First-principles data

Sc₂CCl₂ (R-3m, rhombohedral) by optB86b-vdW → energy barrier for interlayer sliding 1.01 meV/Å^2
TiNbS₄ (C2/m, monoclinic) by r²SCAN+rVV10 → energy barrier for interlayer sliding 3.01 meV/Å^2, sliding barrier ΔE_slide (larger value if there are two inequivalent gaps) 3.01 meV/Å^2
Y2GeI2 (R3m) by r²SCAN+rVV10 → energy barrier for interlayer sliding 1.04 meV/Å^2
Zr2BBr2 (R-3m) by r²SCAN+D4 → energy barrier for interlayer sliding 0.79 meV/Å^2, sliding barrier ΔE_slide (larger value if there are two inequivalent gaps) 0.79 meV/Å^2
TiTeSe (P3m1, trigonal) by optB86b-vdW → energy barrier for interlayer sliding 0.91 meV/Å^2, sliding barrier ΔE_slide (larger value if there are two inequivalent gaps) 1.57 meV/Å^2
AsTeI (P6₃mc, hexagonal) by vdW-DF3-opt2 → energy barrier for interlayer sliding 2.03 meV/Å^2, sliding barrier ΔE_slide (larger value if there are two inequivalent gaps) 2.03 meV/Å^2